DFT results

r2SCAN meta-GGA run on Pt2Ga2Al (space group P-3m1) finished: cell volume (5 atoms) = 80.80 Å³, volume per atom = 16.16 Å³
r²SCAN+rVV10 run on Fe2SBr2 (space group C2/m) finished: cell volume V = 440.2 Å³, number of formula units Z = 4
rev-vdW-DF2 run on Ge2S3Te (space group Pmn2_1) (remark: doubtful: it relaxed to a cell whose proportions differ from the given one's by over 8%) finished: unit cell volume = 276.5 Å³, number of formula units Z = 2
HSE06 hybrid DFT run on Ba2LaO3F (space group P4/nmm) finished: unit cell volume = 290.4 Å³, number of atoms in the cell = 14